formula; space group; functional; remark; magnetic moment [μB/formula unit]
Ce2BiO2; I4/mmm; DFT (PBEsol); other calculations of this phase find no net moment; 1.03